DFT results

[r2SCAN+rVV10] amorphous Ta₀.₃₅Ti₀.₀₇Te₀.₅₈O₂.₁₇ (remark: a learned potential made the glass): electronic dielectric constant = 4.51, static dielectric constant = 22.3
[r2SCAN+rVV10] amorphous Hf92Al8 oxynitride with 27% N (remark: a learned potential made the glass): electronic dielectric constant = 5.19, static dielectric constant = 23.2
[r2SCAN+rVV10] amorphous Si78Zr22 oxynitride with 76% N (remark: a learned potential made the glass): electronic dielectric constant = 4.55, static dielectric constant = 11.8
[r2SCAN+rVV10] amorphous Al₀.₉Si₀.₁Ox (remark: a learned potential made the glass): electronic dielectric constant = 2.79, static dielectric constant = 8.02
[r2SCAN+rVV10] amorphous Al₀.₆₅La₀.₂₅Sr₀.₁O₁.₄₅ (remark: a learned potential made the glass): electronic dielectric constant = 3.17, static dielectric constant = 12.9
[r2SCAN+rVV10] amorphous Se₀.₆₁Ge₀.₃Te₀.₀₉ (remark: a learned potential made the glass): electronic dielectric constant = 6.90, static dielectric constant = 9.57